Calculated properties

CuAu-ordered InGaSb₂; PET-MAD-S 1.6 (machine-learned potential); unit-cell volume: 127.7 Å³; number of atoms in the cell: 4
rhombohedral Ge₂Sb₄Se₃Te₅ in R3m, No. 160; LDA; cell volume (hexagonal axes): 1182 Å³; number of formula units Z: 3
cubic CoNi₃Pt₈ in Pm-3m, No. 221; PBEsol; cell volume V (12 atoms): 184.4 Å³
monoclinic Rb₆As₂TeSe₃S₄ in Cm, No. 8; HSE06; unit cell volume (32 atoms): 1142 Å³
monoclinic Co₆Al₁₉ in C2/m, No. 12; revTPSS; unit cell volume: 1414 Å³; number of formula units Z: 4
monoclinic GeSi₅N₈ in Pm, No. 6; PBE; conventional cell volume: 153.2 Å³; number of formula units Z: 1; volume per atom: 10.94 Å³
tetragonal SnPb₃S₂SeTe in I4mm, No. 107; r2SCAN; volume of the unit cell (Z = 4): 942.5 Å³
matlockite-type PbBrF; r2SCAN+rVV10; conventional cell volume (Z = 2): 131.4 Å³; volume per atom: 21.90 Å³
NaSrSb in Pnma; PBE; volume of the conventional unit cell: 390.1 Å³; number of formula units Z: 4
stannite Cu2CdSiTe4 in I-42m; r2SCAN; volume of the unit cell (Z = 2): 448.2 Å³
monoclinic CsSc₁₀Hf₄S₂₄ in P2/m, No. 10; r2SCAN+rVV10; volume of the unit cell: 1004 Å³; number of formula units Z: 1; volume per atom: 25.75 Å³
Y3InN4 in Cmmm; LDA; unit cell volume (Z = 2): 217.4 Å³
BaCa3O4 in Pm-3m; LDA; cell volume: 121.9 Å³; number of formula units Z: 1; volume per atom: 15.23 Å³
rhombohedral Ba₂Pd₆InSi in R-3m, No. 166; r2SCAN; cell volume V (hexagonal axes, Z = 3): 677.4 Å³; volume per atom: 22.58 Å³
hexagonal CoHfO₃ in P6₃cm, No. 185; r2SCAN+U; volume of the conventional unit cell (30 atoms): 345.9 Å³
monoclinic CrU₂S₆ in P2₁/c, No. 14; r2SCAN; unit-cell volume (Z = 2): 366.7 Å³